First-principles data

Hf1 O5 Y2 in P2_1/c by DFT (r2SCAN) -> electron mass parallel to the b-axis 1.5 m0, electron effective mass at 10° from the c axis 1.8 m0, me* (10° from a*) 6.0 m0
Sc3PdAl3Sn2 in P-62m by DFT (r2SCAN) -> CIELAB lightness L* 76, CIELAB a* (+ red, − green) 2, CIELAB b* 4, chroma (C*ab) 5